First-principles data

crystal, space group, system, functional, remark, result
HfZrO4, Pc, "Si on Hf's site next to Sr on Hf's site, an ordered alloy", DFT-HSE06, the host may rearrange around Si_Hf–Sr_Hf(0); the host may rearrange around Sr_Hf(+2), "Eb (Fermi level at the host's own trapped hole's level, energy cost of separating the pair) 0.41 eV"
m-zirconium(IV) oxide, -, La–Mg defect pair (La_Zr–Mg_Zr), DFT-HSE06, the host may rearrange around La_Zr–Mg_Zr(+1); a lower state of La_Zr–Mg_Zr(+1) may be missing; the host may rearrange around Mg_Zr(+1), "Eb ((La_Zr–Mg_Zr)¹⁺ from La_Zr⁰ + Mg_Zr¹⁺, energy cost of separating the pair) 1.10 eV"
monoclinic HfO2, P21/c, Sn on Hf's site next to Y on Hf's site, DFT-r2SCAN, -, "Eb ((Sn_Hf–Y_Hf)¹⁻ from Sn_Hf⁰ + Y_Hf¹⁻, energy cost of separating the pair) 0.07 eV; Eb ((Sn_Hf–Y_Hf)³⁻ from Sn_Hf²⁻ + Y_Hf¹⁻, energy cost of separating the pair) -0.35 eV"